First-principles data

According to r2SCAN+rVV10, KCl(100) [Fm-3m] deposited on P(010) [Cmce] has a work of separation of 0.290 J/m2, a shortest interatomic distance across the interface of 3.36 Å and an interfacial dipole of -0.425 eV.
According to r2SCAN+rVV10, ZnO(0001)A [P6_3mc] deposited on WSe2(0001) [P6_3/mmc] has a work of separation of 0.545 J/m2, a shortest interatomic distance across the interface of 2.76 Å and an interfacial dipole of 0.547 eV.
At the r2SCAN+rVV10 level, K2HgO2(001) [I4/mmm] deposited on MgO(100) [Fm-3m] shows a work of separation of 0.303 J/m2, a shortest interatomic distance across the interface of 2.08 Å and an interfacial dipole of -1.71 eV.
At the r2SCAN+rVV10 level, AlO2H(100) [Pnma] deposited on Al2O3(100) [C2/m] shows a work of separation of 0.583 J/m2, a shortest interatomic distance across the interface of 2.03 Å and an interfacial dipole of -1.21 eV.